## thallium lead iodide in Pnma
GGA-PBEsol results
conventional cell volume: 775.0 Å³
number of atoms in the cell: 20
volume per atom: 38.75 Å³

## potassium cyanamide in C2/m
r2SCAN+rVV10 results
conventional cell volume (Z = 2): 175.2 Å³
volume per atom: 17.52 Å³

## CuZn2Ga in P63/mmc
r2SCAN+SOC results
conventional cell volume (8 atoms): 115.2 Å³

## cubic SrVO₃ in Pm3̄m
r²SCAN results
conventional cell volume (Z = 1): 56.65 Å³